[r2SCAN+U shifted to the HSE06 gap] CaCo2(PO4)2 [No. 15]: refractive index at 589 nm (nearly perpendicular to the bc plane) = 1.70, refractive index at 589 nm (along b) = 1.71, refractive index at 589 nm (at 5° from c) = 1.72
[r2SCAN shifted to the HSE06 gap] LiCmOSe [P4/nmm]: refractive index at 589 nm (across c) = 2.50, refractive index at 589 nm (along c) = 2.39
[r2SCAN+rVV10 shifted to the HSE06 gap] Rb2SnBr2Cl4 [No. 139]: refractive index at 589 nm (across c) = 1.81, refractive index at 589 nm (along c) = 1.86
[r2SCAN+rVV10 shifted to the HSE06 gap] RbK2AgO [No. 123]: refractive index at 589 nm (across c) = 2.31, refractive index at 589 nm (along c) = 2.34
[r2SCAN shifted to the HSE06 gap] CaCu2SiS4 [No. 121]: refractive index at 589 nm (across c) = 2.55, refractive index at 589 nm (along c) = 2.46
[r2SCAN+rVV10 shifted to the HSE06 gap] SrAsSe3 [No. 14]: refractive index at 589 nm (at 21° from a) = 2.88, refractive index at 589 nm (along b) = 2.94, refractive index at 589 nm (at 56° from c) = 3.06
[r2SCAN shifted to the HSE06 gap] KAgNpS3 [Cmcm]: refractive index at 589 nm (along a) = 3.07, refractive index at 589 nm (along b) = 2.33, refractive index at 589 nm (along c) = 3.01
[r2SCAN+rVV10 shifted to the HSE06 gap] Rb3Pr2PmS6 [No. 12]: refractive index at 589 nm (perpendicular to the ab plane) = 2.18, refractive index at 589 nm (along a) = 2.31, refractive index at 589 nm (along b) = 2.31
[r2SCAN shifted to the HSE06 gap] Ag3ZnF6 [No. 14]: refractive index at 589 nm (along b) = 1.89, refractive index at 589 nm (at 12° from c) = 1.40, refractive index at 589 nm (at 18° from a) = 1.90
[r2SCAN shifted to the HSE06 gap] Bi2(SO4)3 [C2/c]: refractive index at 589 nm (at 22° from c) = 1.77, refractive index at 589 nm (along b) = 1.78, refractive index at 589 nm (at 13° from a) = 1.80
[r2SCAN shifted to the HSE06 gap] Na3B3O4(OH)4 [No. 9]: refractive index at 589 nm (at 10° from c) = 1.50, refractive index at 589 nm (along b) = 1.53, refractive index at 589 nm (nearly perpendicular to the bc plane) = 1.53
[r2SCAN shifted to the HSE06 gap] CaLa4Si3O13 [No. 173]: refractive index at 589 nm (across c) = 1.85, refractive index at 589 nm (along c) = 1.84; vs expt.: CaLa4Si3O13 (P63/m): refractive index 1.857 (single crystal, in the basal plane, Nd-doped laser crystal), refractive index 1.823 (single crystal, along c, Nd-doped laser crystal)
[r2SCAN+rVV10 shifted to the HSE06 gap] K2SrSnCl6 [R3]: refractive index at 589 nm (across c) = 1.79, refractive index at 589 nm (along c) = 1.77
[r2SCAN+rVV10 shifted to the HSE06 gap] C22H26N4O2S2 [No. 2]: refractive index at 589 nm (at 37° from a) = 1.62, refractive index at 589 nm (at 29° from c) = 1.94, refractive index at 589 nm (at 27° from b) = 1.97
[r2SCAN+rVV10 shifted to the HSE06 gap] CsSrSbCl6 [No. 149]: refractive index at 589 nm (across c) = 1.82, refractive index at 589 nm (along c) = 1.80
[r2SCAN shifted to the HSE06 gap] K2BeSnF6 [No. 1]: refractive index at 589 nm (at 12° from b) = 1.47, refractive index at 589 nm (nearly perpendicular to the ab plane) = 1.49, refractive index at 589 nm (at 40° from a) = 1.49